Within r2SCAN, Au3In deposited on ZnO(10-10) is found to have an interfacial energy γ of 0.55 J m-2.
Within r2SCAN, V2Ga5 deposited on Ga2AsP(001) is found to have an interfacial energy γ of 1.09 J m-2.
Within r2SCAN, Cr on AlN(10-10) is found to have an interfacial energy γ of 3.50 J m-2.
ZrRh3 deposited on GaAs(001) was studied in r2SCAN, where its interfacial energy γ equals 0.21 J m-2.
Within r2SCAN, ReSi deposited on diamond(001) is found to have an interfacial energy γ of 3.84 J m-2.
Zn deposited on ZnTe(001) was studied in r2SCAN, where its interfacial energy γ equals 0.69 J m-2.
ErAs deposited on Ge(001) was studied in r2SCAN, where its interfacial energy γ equals 0.58 J m-2.
Within r2SCAN, Ta2Si deposited on β-Ga2O3(010) is found to have an interfacial energy γ of 1.66 J m-2.
Within r2SCAN, ZrRh3 on Cd2SeTe(110) is found to have an interfacial energy γ of 0.74 J m-2.
Pd5In3 deposited on 4H-SiC(0001) was studied in r2SCAN, where its interfacial energy γ equals 1.29 J m-2.
Within r2SCAN, ErS deposited on AlGaN2(10-10) is found to have an interfacial energy γ of 0.70 J m-2.
Within r2SCAN, Al on 6H-SiC(000-1) is found to have an interfacial energy γ of 1.51 J m-2.
RuSb deposited on AlGaN2(0001) was studied in r2SCAN, where its interfacial energy γ equals 1.67 J m-2.
TiCr2 on AlGaN2(0001) was studied in r2SCAN, where its interfacial energy γ equals -0.50 J m-2.
Within r2SCAN, V2B3 deposited on Si(111) is found to have an interfacial energy γ of 1.63 J m-2.
NbB deposited on AlN(10-10) was studied in r2SCAN, where its interfacial energy γ equals 2.57 J m-2.
VPt3 deposited on β-Ga2O3(-201) was studied in r2SCAN, where its interfacial energy γ equals 1.40 J m-2.
NbGe2 on AlGaSb2(001) was studied in r2SCAN, where its interfacial energy γ equals 1.26 J m-2.
ScNi on InP(001) was studied in r2SCAN, where its interfacial energy γ equals -1.09 J m-2.
ZrRh3 deposited on O-terminated diamond(001) was studied in r2SCAN, where its interfacial energy γ equals -2.61 J m-2.
PdCoO2 deposited on β-Ga2O3(010) was studied in r2SCAN, where its interfacial energy γ equals 0.71 J m-2.